Calculated properties

Ti<sub>2</sub>SiO<sub>6</sub> (space group Cc, no. 9) / PBEsol / unit cell volume 606.6 Å³ / number of atoms in the cell 36
B<sub>2</sub>NP (space group P3m1, no. 156) / PET-OMAD-S (machine-learned potential) / unit cell volume (Z = 1) 34.70 Å³ / volume per atom 8.674 Å³
Si<sub>3</sub>H<sub>2</sub>(NH<sub>2</sub>)NCl<sub>6</sub> (space group P1, no. 1) / r²SCAN+D4 / unit cell volume (Z = 1) 319.6 Å³
spinel MgSc<sub>2</sub>Se<sub>4</sub> / r²SCAN+rVV10 / unit cell volume (Z = 8) 1381 Å³ / volume per atom 24.66 Å³